At the r2SCAN+U level, LaCrRuO6 [P-1] shows an electron effective mass in a direction tilted 7 degrees from the a axis of 23 m₀ and an electron effective mass at 14° from the normal to the ab plane of 41 m₀.
According to DFT-r2SCAN, LiSbS2 [#15] has an electron effective mass in a direction tilted 3 degrees from the a axis of 0.14 m₀, an effective mass of electrons along the crystallographic b axis of 0.30 m₀ and an electron effective mass at 3° from the normal to the ab plane of 2.4 m₀.
At the r2SCAN+rVV10 level, C19H15N2P [#2] shows an electron effective mass me* at 4° to [101] of 2.5 m₀, an electron effective mass at 13° from the normal to the ac plane of 5.2 m₀ and an electron effective mass in a direction tilted 23 degrees from the a axis of 20 m₀.
According to r2SCAN+rVV10, In2NbBr4Cl2 [#12] has an electron mass in a direction 20° away from the perpendicular to the b–c plane of 1.8 m₀, an electron effective mass at 20° from the c axis of 2.5 m₀ and an effective mass of electrons along the crystallographic b axis of 2.5 m₀.